Simulation summary

r2SCAN+DMFT at 600 K with a fixed double counting, paramagnetic, with an assumed rate for phonons gives inverse Heusler Fe2CoSi a resistivity at 600 K by DMFT of 181 μΩ cm and a Seebeck coefficient at 600 K by DMFT of -31.2 μV/K.